First-principles data

r2SCAN+rVV10 run on Bi₄MnSe₇ in C2/m finished: me* = 0.19 m0
r2SCAN+rVV10 run on LiPH₂Se₂ in C2/m finished: me* = 0.49 m0
r²SCAN run on Rb₃LuSb₂O₆ in P3̄m1 finished: me* = 0.84 m0
GGA-PBEsol run on Sc₂In₂Al₃N₇ in Cm finished: me* = 0.86 m0